DFT results

Calculations on Al on Mg's site in Mg4TeSe3 (R3m) (site 3a at 0 0 0) with HSE06 (remark: further charges may be stable) yield a (+/0) defect level above the top of the valence band of 2.39 eV and a donor ionization energy (+/0) of 0.06 eV.
Calculations on F on the S site in Hf$_2$TeS$_6$ (C2/m) (site 4i at 0.49 0 0.74) with HSE06 yield a (+/−) defect level above the top of the valence band of 1.27 eV and a (+/−) defect level below the bottom of the conduction band of 0.49 eV.
Calculations on a Ti self-interstitial in O$_{0.6667}$Ti$_{0.3333}$ glass (mean over sites) with HSE06 (remark: this method failed its lab check; a learned potential made the glass; the carrier often lies away from the defect) yield a (4+/2+) defect level above the top of the valence band of 3.31 eV, a (4+/2+) defect level below the bottom of the conduction band of 0.93 eV, a (3+/+) defect level above the top of the valence band of 3.42 eV and a (3+/+) defect level below the bottom of the conduction band of 0.82 eV.
With PBE0, we obtain for C on O's site next to Y on Zr's site in monoclinic ZrO2 (P21/c) a (3+/2+) defect level above the top of the valence band of 3.41 eV, a (2+/0) defect level above the top of the valence band of 3.55 eV, an acceptor ionization energy (0/−) of 3.72 eV and a (−/3−) defect level above the top of the valence band of 3.76 eV.
With r2SCAN with HSE06 band edges, we obtain for F on O's site in K2AgSb3O9 (Pn-3) (site 12f at 0.61 0.25 0.25) (remark: further charges may be stable) a (+/−) defect level above the top of the valence band of 2.75 eV and a (+/−) defect level below the bottom of the conduction band of 0.16 eV.
Calculations on a Bi-on-Lu antisite in LuBi(BO$_3$)$_2$ (R$\bar{3}$) with HSE06 yield a (0/4−) defect level above the top of the valence band of 3.87 eV and a (0/4−) defect level below the bottom of the conduction band of 1.38 eV.
With r2SCAN+rVV10 with HSE06 band edges, we obtain for H in an interstitial position in CuAu-I ordered In$_{0.5}$Ga$_{0.5}$As (remark: further charges may be stable) a (+/−) defect level above the top of the valence band of 0.68 eV and a (+/−) defect level below the bottom of the conduction band of 0.02 eV.
Calculations on a La-on-Nb antisite in Ca$_2$LaNbO$_6$ (Pc) with r2SCAN with HSE06 band edges yield a (−/2−) defect level above the top of the valence band of 1.72 eV and a (−/2−) defect level below the bottom of the conduction band of 3.38 eV.